Co4FePd3Pt2 [No. 47] by PBEsol -> mean nearest-neighbour (NN) distance of palladium for a coordination number of 12 2.636 Å